Simulation summary

ZnPbI4 [P3m1] by PET-OMat-S+D3(BJ) (machine-learned potential) => unit cell volume (Z = 1) 214.9 Å³, volume per atom 35.82 Å³
Zr2Sn2S7Se [P3m1] by r2SCAN+D3(BJ) => volume of the conventional unit cell 277.7 Å³, number of formula units Z 1